When tetragonal Pt₉Zr₂Mg (P4/mmm) is calculated with DFT-r2SCAN, the mean Bader atomic volume of magnesium is 5.0 Å^3, the mean Bader atomic volume of zirconium is 11.3 Å^3 and the mean Bader atomic volume of platinum is 18.1 Å^3.
We ran DFT-r2SCAN on Na2Sc2TeS6 (C2/m) and found that its mean Bader atomic volume of sodium is 9.5 Å^3, its mean Bader atomic volume of scandium is 10.2 Å^3, its mean Bader atomic volume of tellurium is 18.8 Å^3 and its mean Bader atomic volume of sulfur is 31.5 Å^3.
When hexagonal InPdY (P6̄2m) is calculated with DFT-r2SCAN, the mean Bader atomic volume of yttrium is 16.0 Å^3, the mean Bader atomic volume of palladium is 25.4 Å^3 and the mean Bader atomic volume of indium is 23.9 Å^3.
When monoclinic C₅H₅AgN₂O₄ (C2/c) is calculated with r2SCAN+rVV10, the mean Bader atomic volume of silver is 19.0 Å^3, the mean Bader atomic volume of carbon is 9.6 Å^3, the mean Bader atomic volume of oxygen is 14.1 Å^3, the mean Bader atomic volume of nitrogen is 9.1 Å^3 and the mean Bader atomic volume of hydrogen is 5.1 Å^3.
We ran r2SCAN+rVV10 on cubic cesium tin(IV) iodide (Cs₂SnI₆) (Fm3̄m) and found that its mean Bader atomic volume of cesium is 40.2 Å^3, its mean Bader atomic volume of tin is 17.8 Å^3 and its mean Bader atomic volume of iodine is 48.9 Å^3.
When tetragonal ULi₂NaS₄ (I4̄m2) is calculated with DFT-r2SCAN, the mean Bader atomic volume of sodium is 8.2 Å^3, the mean Bader atomic volume of lithium is 4.0 Å^3, the mean Bader atomic volume of uranium is 18.5 Å^3 and the mean Bader atomic volume of sulfur is 31.3 Å^3.
We ran r2SCAN+U on cubic NpCrBa₂O₆ (Fm3̄m) and found that its mean Bader atomic volume of barium is 21.9 Å^3, its mean Bader atomic volume of chromium is 7.8 Å^3, its mean Bader atomic volume of neptunium is 14.2 Å^3 and its mean Bader atomic volume of oxygen is 12.9 Å^3.
When triclinic Co₁₃Fe₂ (P1̄) is calculated with DFT-r2SCAN, the mean Bader atomic volume of iron is 10.7 Å^3 and the mean Bader atomic volume of cobalt is 11.0 Å^3.